Simulation summary

compound	symmetry	method	result
Cu2CoNi	P2/m	PBE	unit cell volume (4 atoms) 45.91 Å³; volume per atom 11.48 Å³
Sr3Pd3Ga2Sn	Amm2, no. 38	PBEsol	volume of the conventional unit cell (18 atoms) 399.7 Å³
Zr2Pd2InP	I-42d	PBEsol	volume of the unit cell 464.5 Å³; number of atoms in the cell 24; volume per atom 19.35 Å³
Pd2SiSe4	I4/m, no. 87	rev-vdW-DF2	volume of the conventional unit cell 635.9 Å³; number of atoms in the cell 28